PBEsol on HSE06 bands run on Mg2PN3 (space group Cmc21), holes finished: density of states mass of all valleys at 300 K = 2.4 m_e, effective density of states at 300 K = 9.2 ×10¹⁹ per cm³, modelled Seebeck coefficient at 1e18 per cm3 at 300 K = 550 μV/K, modelled highest power factor at 300 K = 10 μW/(cm K²), electronic permittivity = 3.80, static permittivity = 9.3
PBEsol on HSE06 bands + spin-orbit coupling run on 6H-silicon carbide (space group #186), hole carriers finished: density of states mass of all valleys at 300 K = 2.0 m_e, effective density of states at 300 K = 7.2 ×10¹⁹ per cm³, modelled Seebeck coefficient at 1e18 per cm3 at 300 K = 550 μV/K, modelled highest power factor at 300 K = 48 μW/(cm K²), electronic permittivity = 6.40, static permittivity = 9.8